Formula; Symmetry; System; Method; Result
CoP2O6 (cobalt metaphosphate); C2/c; T = 300 K; r2SCAN+U; third-order force as a percentage of the second-order force for classical thermal displacements 13
CsHf2(PO4)3; R-3c; T = 600 K; r2SCAN; "third-order force as a percentage of the second-order force for classical thermal displacements 18; four-phonon scattering as a percentage of all scattering of heat-carrying phonons 30; percentage of lattice thermal conductivity from wave-like tunnelling 42"